Computed values

crystal	space group	case	theory	conduction band minimum below the vacuum level [eV]
Ba₄PdTaO₈(010) slab	Cmmm	terminated by 2 O over 2 Ba, from the bulk band edges	DFT-HSE06	1.1
KNaTeO3·3H2O	P31c	(11-20) surface, ending in H over O (out of O3H), H, O (out of OH) and H, from the bulk band edges	DFT-HSE06	0.8
caesium nickel chloride (CsNiCl₃)	P6₃/mmc	(101̄0) surface plane, terminated by Cs over Cl, from the bulk band edges	r2SCAN+U+rVV10	2.7
ordered MgTe₀.₂₅Se₀.₇₅(101̄16) slab	R3m	terminated by Mg₄TeSe₃ over Mg₄TeSe₃, from the bulk band edges	r2SCAN+rVV10	3.4